DFT results

ZrW₂AlC₂ (P6₃/mmc) (partner: Zn(0001), face: (0 0 1)) was studied in r2SCAN+rVV10, where its adhesion energy per unit area on Zn(0001) calculated with r2SCAN+rVV10 equals 3.36 J m-2 and its r2SCAN+rVV10 wetting ratio with Zn(0001) equals 2.82.